First-principles data

## trigonal Ge4Ga4Bi4Se3S (No. 156)
r²SCAN+D3(BJ) results
cell volume: 442.5 Å³
number of formula units Z: 1